Q: What does r²SCAN give for Zn3CuSc3Si2 in P-62m, No. 189?
A: The volume of the unit cell is 145.4 Å³ and the number of formula units Z is 1.

Task: estimate the r2SCAN+U+rVV10 result for MoAg3Br8 in C222, No. 21.
Answer: volume of the unit cell (24 atoms) 663.1 Å³

Q: What does r²SCAN give for Ca2SnIrO6 in P21/c?
A: The volume of the unit cell is 239.2 Å³, the number of atoms in the cell is 20 and the volume per atom is 11.96 Å³.

Task: estimate the r2SCAN+D3 result for hexagonal Laves phase Ru2Gd.
Answer: volume of the unit cell 211.6 Å³ and number of formula units Z 4